At the the free ion's multiplets level, Sr$_{4}$SmAsS$_{4}$ [I4/m, no. 87] shows an effective magnetic moment of the free f ion at 300 K of 1.6 μ_B.